First-principles data

## Ca₅RhPd₄ (space group P4/mmm)
DFT-r2SCAN results
remark: metallic, and in good metals electrons carry most of the heat
ratio of bulk modulus to shear modulus: 2.70
longitudinal wave speed cL: 4.09 km s⁻¹
S-wave velocity VS: 2.04 km s⁻¹
average speed of sound: 2.29 km s⁻¹
TD: 247 K
minimum lattice thermal conductivity κ_min: 0.60 W/(m K)

## Ca₂Mg₁₂In₇ (space group P3̄)
DFT-r2SCAN results
remark: metallic, and in good metals electrons carry most of the heat
ratio of bulk modulus to shear modulus: 1.92
longitudinal wave speed cL: 4.27 km s⁻¹
S-wave velocity VS: 2.37 km s⁻¹
average speed of sound: 2.64 km s⁻¹
TD: 272 K
minimum lattice thermal conductivity κ_min: 0.60 W/(m K)

## SrBi₅O₉ (space group P1)
r²SCAN+rVV10 results
ratio of bulk modulus to shear modulus: 2.33
longitudinal wave speed cL: 3.41 km s⁻¹
S-wave velocity VS: 1.78 km s⁻¹
average speed of sound: 1.99 km s⁻¹
TD: 230 K
minimum lattice thermal conductivity κ_min: 0.58 W/(m K)

## Mn₂O(BO₃) (space group P2₁/c)
r²SCAN+U results
ratio of bulk modulus to shear modulus: 2.54
longitudinal wave speed cL: 7.06 km s⁻¹
S-wave velocity VS: 3.59 km s⁻¹
average speed of sound: 4.02 km s⁻¹
TD: 550 K
minimum lattice thermal conductivity κ_min: 1.7 W/(m K)

## Sc₂Rh₄ZnIn (space group P4/mmm)
DFT-r2SCAN results
remark: metallic, and in good metals electrons carry most of the heat
ratio of bulk modulus to shear modulus: 2.23
longitudinal wave speed cL: 5.41 km s⁻¹
S-wave velocity VS: 2.87 km s⁻¹
average speed of sound: 3.21 km s⁻¹
TD: 382 K
minimum lattice thermal conductivity κ_min: 0.99 W/(m K)

## Mg₂Fe₃Sb (space group R3̄m)
DFT-r2SCAN results
remark: metallic, and in good metals electrons carry most of the heat
ratio of bulk modulus to shear modulus: 1.71
longitudinal wave speed cL: 5.35 km s⁻¹
S-wave velocity VS: 3.06 km s⁻¹
average speed of sound: 3.40 km s⁻¹
TD: 400 K
minimum lattice thermal conductivity κ_min: 0.99 W/(m K)

## Sc₂Pd₄GaSn (space group R3̄m)
DFT-r2SCAN results
remark: metallic, and in good metals electrons carry most of the heat
ratio of bulk modulus to shear modulus: 4.33
longitudinal wave speed cL: 4.55 km s⁻¹
S-wave velocity VS: 1.91 km s⁻¹
average speed of sound: 2.16 km s⁻¹
TD: 252 K
minimum lattice thermal conductivity κ_min: 0.71 W/(m K)

## AgCrZrS₄ (space group Cm)
DFT-r2SCAN results
ratio of bulk modulus to shear modulus: 2.56
longitudinal wave speed cL: 4.28 km s⁻¹
S-wave velocity VS: 2.17 km s⁻¹
average speed of sound: 2.43 km s⁻¹
TD: 265 K
minimum lattice thermal conductivity κ_min: 0.64 W/(m K)

## Sc₂VO₄(AsO₄) (space group I4̄m2)
DFT-r2SCAN results
ratio of bulk modulus to shear modulus: 2.55
longitudinal wave speed cL: 7.79 km s⁻¹
S-wave velocity VS: 3.95 km s⁻¹
average speed of sound: 4.43 km s⁻¹
TD: 582 K
minimum lattice thermal conductivity κ_min: 1.7 W/(m K)

## MnPd₂Ag (space group P4/mmm)
DFT-r2SCAN results
remark: metallic, and in good metals electrons carry most of the heat
ratio of bulk modulus to shear modulus: 2.70
longitudinal wave speed cL: 4.56 km s⁻¹
S-wave velocity VS: 2.27 km s⁻¹
average speed of sound: 2.55 km s⁻¹
TD: 304 K
minimum lattice thermal conductivity κ_min: 0.82 W/(m K)

## CsBrF (space group I4/mmm)
r²SCAN+rVV10 results
ratio of bulk modulus to shear modulus: 2.67
longitudinal wave speed cL: 2.84 km s⁻¹
S-wave velocity VS: 1.42 km s⁻¹
average speed of sound: 1.59 km s⁻¹
TD: 153 K
minimum lattice thermal conductivity κ_min: 0.33 W/(m K)

## LaSc5Al4 (space group P4/mmm)
DFT-r2SCAN results
remark: metallic, and in good metals electrons carry most of the heat
ratio of bulk modulus to shear modulus: 1.52
longitudinal wave speed cL: 5.69 km s⁻¹
S-wave velocity VS: 3.37 km s⁻¹
average speed of sound: 3.73 km s⁻¹
TD: 399 K
minimum lattice thermal conductivity κ_min: 0.89 W/(m K)

## Fe₂Co₃Si (space group Cmmm)
DFT-r2SCAN results
remark: metallic, and in good metals electrons carry most of the heat
ratio of bulk modulus to shear modulus: 1.77
longitudinal wave speed cL: 6.83 km s⁻¹
S-wave velocity VS: 3.88 km s⁻¹
average speed of sound: 4.31 km s⁻¹
TD: 574 K
minimum lattice thermal conductivity κ_min: 1.6 W/(m K)

## TiGeSe₄ (space group Cmc2₁)
r²SCAN+rVV10 results
ratio of bulk modulus to shear modulus: 1.43
longitudinal wave speed cL: 3.47 km s⁻¹
S-wave velocity VS: 2.09 km s⁻¹
average speed of sound: 2.31 km s⁻¹
TD: 242 K
minimum lattice thermal conductivity κ_min: 0.53 W/(m K)

## Sc₄Ru₃Si (space group P4/mmm)
DFT-r2SCAN results
remark: metallic, and in good metals electrons carry most of the heat
ratio of bulk modulus to shear modulus: 2.19
longitudinal wave speed cL: 5.87 km s⁻¹
S-wave velocity VS: 3.13 km s⁻¹
average speed of sound: 3.50 km s⁻¹
TD: 408 K
minimum lattice thermal conductivity κ_min: 1.0 W/(m K)

## Y₄Rh₂Zn₅ (space group P2/m)
DFT-r2SCAN results
remark: metallic, and in good metals electrons carry most of the heat
ratio of bulk modulus to shear modulus: 3.07
longitudinal wave speed cL: 3.98 km s⁻¹
S-wave velocity VS: 1.90 km s⁻¹
average speed of sound: 2.14 km s⁻¹
TD: 231 K
minimum lattice thermal conductivity κ_min: 0.57 W/(m K)

## ordered InAs₀.₅P₀.₅ (space group P4̄m2)
r²SCAN+rVV10 results
ratio of bulk modulus to shear modulus: 2.10
longitudinal wave speed cL: 4.53 km s⁻¹
S-wave velocity VS: 2.44 km s⁻¹
average speed of sound: 2.73 km s⁻¹
TD: 272 K
minimum lattice thermal conductivity κ_min: 0.59 W/(m K)

## CaMoB₄ (space group P6/mmm)
DFT-r2SCAN results
remark: metallic, and in good metals electrons carry most of the heat
ratio of bulk modulus to shear modulus: 1.02
longitudinal wave speed cL: 9.69 km s⁻¹
S-wave velocity VS: 6.31 km s⁻¹
average speed of sound: 6.92 km s⁻¹
TD: 955 K
minimum lattice thermal conductivity κ_min: 2.7 W/(m K)

## Cu8O7 (space group Cm)
DFT-r2SCAN results
ratio of bulk modulus to shear modulus: 5.67
longitudinal wave speed cL: 5.05 km s⁻¹
S-wave velocity VS: 1.91 km s⁻¹
average speed of sound: 2.17 km s⁻¹
TD: 289 K
minimum lattice thermal conductivity κ_min: 0.99 W/(m K)

## LaFeGe2O7 (space group P21/c)
r²SCAN+U results
ratio of bulk modulus to shear modulus: 2.49
longitudinal wave speed cL: 6.28 km s⁻¹
S-wave velocity VS: 3.21 km s⁻¹
average speed of sound: 3.60 km s⁻¹
TD: 456 K
minimum lattice thermal conductivity κ_min: 1.3 W/(m K)

## Ag₂SnAsSe₄ (space group P1)
DFT-r2SCAN results
remark: metallic, and in good metals electrons carry most of the heat
ratio of bulk modulus to shear modulus: 2.17
longitudinal wave speed cL: 3.05 km s⁻¹
S-wave velocity VS: 1.63 km s⁻¹
average speed of sound: 1.82 km s⁻¹
TD: 189 K
minimum lattice thermal conductivity κ_min: 0.43 W/(m K)

## Sr2TaNb4O9 (space group P4/mmm)
DFT-r2SCAN results
remark: metallic, and in good metals electrons carry most of the heat
ratio of bulk modulus to shear modulus: 1.80
longitudinal wave speed cL: 7.04 km s⁻¹
S-wave velocity VS: 3.98 km s⁻¹
average speed of sound: 4.42 km s⁻¹
TD: 561 K
minimum lattice thermal conductivity κ_min: 1.5 W/(m K)

## weberite-type La3TaO7 (space group Cmcm)
DFT-r2SCAN results
ratio of bulk modulus to shear modulus: 1.80
longitudinal wave speed cL: 5.64 km s⁻¹
S-wave velocity VS: 3.18 km s⁻¹
average speed of sound: 3.54 km s⁻¹
TD: 427 K
minimum lattice thermal conductivity κ_min: 1.1 W/(m K)

## Rb₂WS₄ (space group Pnma)
r²SCAN+rVV10 results
ratio of bulk modulus to shear modulus: 1.77
longitudinal wave speed cL: 2.93 km s⁻¹
S-wave velocity VS: 1.66 km s⁻¹
average speed of sound: 1.85 km s⁻¹
TD: 178 K
minimum lattice thermal conductivity κ_min: 0.36 W/(m K)